Computed values

Q: What does r2SCAN meta-GGA give for Al2 Ni1 Sc1 in Cmcm, no. 63?
A: The shear modulus is 72.9 GPa and the elastic modulus is 180 GPa.